DFT results

We ran r²SCAN on Sr<sub>3</sub>Ni<sub>4</sub>In<sub>4</sub> in I-43m and found that its unscreened Drude plasma frequency ħω_p is 2.65 eV, its lowest plasmon frequency is 11.40 eV, its negative of the ratio of the real to the imaginary part of the permittivity at 633 nm is 0.21, its solar-weighted absorptance of an optically thick sample is 42 %, its visible light transmittance of a 10 nm film is 33 % and its mean imaginary dielectric constant ε₂ due to interband transitions at wavelengths of 800 to 2500 nm is 39.
We ran r²SCAN on TiPd<sub>2</sub>Pt<sub>3</sub> in Cmmm and found that its plasma frequency ω<sub>p</sub> is 4.77 eV, its Fermi velocity v<sub>F</sub> (rms) is 4.50 ×10⁵ m/s, its ρ<sub>0λ</sub> product is 10.6 ×10⁻¹⁶ Ω m², its lowest Drude plasma frequency is 4.26 eV, its plasma frequency along the direction where it is highest is 5.37 eV and its product of resistivity and electron mean free path along the most favourable axis is 8.21 ×10⁻¹⁶ Ω m².
We ran r²SCAN on ErCoSi<sub>2</sub> in Cmcm and found that its first-neighbor distance r(Co–Si) is 2.19 Å and its first-neighbor distance r(Er–Si) is 2.99 Å.
When CuN4O10 in P21/m is calculated with r²SCAN+U+rVV10, the energy above hull (E<sub>hull</sub>) is 17 meV atom⁻¹ and the mass per unit volume is 2.69 g/cm^3.
When BaSrMgTeO<sub>6</sub> in F-43m is calculated with r²SCAN, the one-dimensional √⟨u²⟩ for O at 0 K is 6.0 pm, the one-dimensional √⟨u²⟩ for O at 300 K is 9.5 pm, the one-dimensional √⟨u²⟩ for Mg at 0 K is 4.9 pm, the one-dimensional √⟨u²⟩ for Mg at 300 K is 7.1 pm, the one-dimensional √⟨u²⟩ for Sr at 0 K is 4.4 pm and the one-dimensional √⟨u²⟩ for Sr at 300 K is 9.4 pm.
When FrCeTe<sub>2</sub> in R-3m is calculated with r²SCAN+rVV10, the mass per unit volume is 5.96 g/cm^3 and the DFT+SOC formation energy is -1.635 eV/atom.
We ran r²SCAN+rVV10 on BaSrAgSb in F-43m (evaluated at temperature T = 300 K) and found that its median phonon MFP for thermal transport is 6.6 nm, its κ-weighted median phonon speed is 1.4 km/s and its κ-weighted median phonon relaxation time is 4.3 ps.
We ran r²SCAN on W3GaAl3Ge2 in C2 and found that its main component V<sub>zz</sub> of the EFG tensor at Ga is -3.14 ×10²¹ V/m², its gallium electric field gradient (EFG) asymmetry parameter is 0.06, its absolute value of eQV_zz/h at the gallium nucleus is 13.0 MHz, its highest nuclear quadrupole resonance frequency of gallium is 6.49 MHz, its main component V<sub>zz</sub> of the EFG tensor at Ge is -6.64 ×10²¹ V/m² and its germanium electric field gradient (EFG) asymmetry parameter is 0.10.
When Hf6Ni7Al16 in Fm-3m is calculated with r²SCAN, the mean atomic volume is 15 A^3/atom.
When BaTaV2O8 in P1 is calculated with r²SCAN+U, the absolute value of eQV_zz/h at the tantalum nucleus is 691 MHz and the highest nuclear quadrupole resonance frequency of tantalum is 141 MHz.
We ran r²SCAN on SrPtZn<sub>2</sub>Al in Imm2 and found that its bulk modulus B is 72 GPa.
When Sr<sub>3</sub>Co<sub>2</sub>Ni<sub>4</sub>P<sub>6</sub> in Immm is calculated with r²SCAN, the bulk modulus B is 84 GPa.